{"formula": "Y4Fe2Ga5", "sg": "P2/m", "xc": "DFT-r2SCAN", "energy above hull [meV/atom]": 237, "cohesive energy [eV/atom]": 4.03, "states at Fermi level [per eV per atom]": 0.57, "unenhanced Sommerfeld coefficient [mJ/(mol K²)]": 14.7, "density [g/cm³]": 5.81}
{"formula": "TaRh6Be5", "sg": "Immm", "xc": "DFT-r2SCAN", "energy above hull [meV/atom]": 0.0, "cohesive energy [eV/atom]": 5.64, "states at Fermi level [per eV per atom]": 0.22, "unenhanced Sommerfeld coefficient [mJ/(mol K²)]": 6.4, "density [g/cm³]": 10.05, "formation energy with spin-orbit coupling [eV/atom]": -0.676}
{"formula": "Sr2RhAu3Sn4", "sg": "P-4m2", "xc": "DFT-r2SCAN", "energy above hull [meV/atom]": 52, "cohesive energy [eV/atom]": 3.82, "states at Fermi level [per eV per atom]": 0.50, "unenhanced Sommerfeld coefficient [mJ/(mol K²)]": 11.7, "density [g/cm³]": 9.13, "formation energy with spin-orbit coupling [eV/atom]": -0.594}
{"formula": "RhAuBi4", "sg": "C2/c", "xc": "r²SCAN+rVV10", "energy above hull [meV/atom]": 79, "cohesive energy [eV/atom]": 3.34, "states at Fermi level [per eV per atom]": 0.40, "unenhanced Sommerfeld coefficient [mJ/(mol K²)]": 5.58, "density [g/cm³]": 11.98, "formation energy with spin-orbit coupling [eV/atom]": 0.005}
{"formula": "BaCa2LaTe4", "sg": "P2/m", "xc": "r²SCAN+rVV10", "energy above hull [meV/atom]": 53, "cohesive energy [eV/atom]": 4.51, "states at Fermi level [per eV per atom]": 0.32, "unenhanced Sommerfeld coefficient [mJ/(mol K²)]": 6.00, "density [g/cm³]": 5.18, "formation energy with spin-orbit coupling [eV/atom]": -1.892}
{"formula": "Ce6S5Cl", "sg": "C2/m", "xc": "DFT-r2SCAN", "energy above hull [meV/atom]": 10, "cohesive energy [eV/atom]": 5.58, "states at Fermi level [per eV per atom]": 0.89, "unenhanced Sommerfeld coefficient [mJ/(mol K²)]": 25.1, "density [g/cm³]": 5.88}
{"formula": "ZrVGa2", "sg": "Pnma", "xc": "DFT-r2SCAN", "energy above hull [meV/atom]": 89, "cohesive energy [eV/atom]": 4.46, "states at Fermi level [per eV per atom]": 0.55, "unenhanced Sommerfeld coefficient [mJ/(mol K²)]": 5.16, "density [g/cm³]": 6.95}
{"formula": "Hf3Ni4Si4", "sg": "Immm", "xc": "DFT-r2SCAN", "energy above hull [meV/atom]": 0.0, "cohesive energy [eV/atom]": 6.00, "states at Fermi level [per eV per atom]": 0.22, "unenhanced Sommerfeld coefficient [mJ/(mol K²)]": 5.6, "density [g/cm³]": 9.63, "formation energy with spin-orbit coupling [eV/atom]": -0.872}
{"formula": "LaOs2Si2", "sg": "I4/mmm", "xc": "DFT-r2SCAN", "energy above hull [meV/atom]": 0.0, "cohesive energy [eV/atom]": 6.66, "states at Fermi level [per eV per atom]": 0.42, "unenhanced Sommerfeld coefficient [mJ/(mol K²)]": 4.95, "density [g/cm³]": 10.64, "formation energy with spin-orbit coupling [eV/atom]": -0.742}
{"formula": "BaRh2SnAs", "sg": "I4mm", "xc": "DFT-r2SCAN", "energy above hull [meV/atom]": 0.0, "cohesive energy [eV/atom]": 4.62, "states at Fermi level [per eV per atom]": 0.43, "unenhanced Sommerfeld coefficient [mJ/(mol K²)]": 5.15, "density [g/cm³]": 7.61, "formation energy with spin-orbit coupling [eV/atom]": -0.810}
{"formula": "La2AgZn3", "sg": "Fmmm", "xc": "DFT-r2SCAN", "energy above hull [meV/atom]": 20, "cohesive energy [eV/atom]": 2.88, "states at Fermi level [per eV per atom]": 0.76, "unenhanced Sommerfeld coefficient [mJ/(mol K²)]": 10.80, "density [g/cm³]": 6.96}
{"formula": "HfGaAl6", "sg": "Cmmm", "xc": "DFT-r2SCAN", "energy above hull [meV/atom]": 116, "cohesive energy [eV/atom]": 3.95, "states at Fermi level [per eV per atom]": 0.39, "unenhanced Sommerfeld coefficient [mJ/(mol K²)]": 7.44, "density [g/cm³]": 5.07, "formation energy with spin-orbit coupling [eV/atom]": -0.110}
{"formula": "Mn19Ge12", "sg": "C2", "xc": "DFT-r2SCAN", "energy above hull [meV/atom]": 68, "cohesive energy [eV/atom]": 3.60, "states at Fermi level [per eV per atom]": 0.52, "unenhanced Sommerfeld coefficient [mJ/(mol K²)]": 38.1, "density [g/cm³]": 6.68}
{"formula": "RaLaBr4", "sg": "C2/c", "xc": "r²SCAN+rVV10", "energy above hull [meV/atom]": 1, "cohesive energy [eV/atom]": 4.26, "states at Fermi level [per eV per atom]": 0.09, "unenhanced Sommerfeld coefficient [mJ/(mol K²)]": 1.26, "density [g/cm³]": 5.44, "formation energy with spin-orbit coupling [eV/atom]": -2.288}
{"formula": "Sr10Al4Si6O", "sg": "Immm", "xc": "DFT-r2SCAN", "energy above hull [meV/atom]": 11, "cohesive energy [eV/atom]": 3.73, "states at Fermi level [per eV per atom]": 0.16, "unenhanced Sommerfeld coefficient [mJ/(mol K²)]": 8.0, "density [g/cm³]": 3.26}
{"formula": "V2Pd8Ag", "sg": "C2/m", "xc": "DFT-r2SCAN", "energy above hull [meV/atom]": 28, "cohesive energy [eV/atom]": 4.29, "states at Fermi level [per eV per atom]": 0.76, "unenhanced Sommerfeld coefficient [mJ/(mol K²)]": 19.7, "density [g/cm³]": 10.75}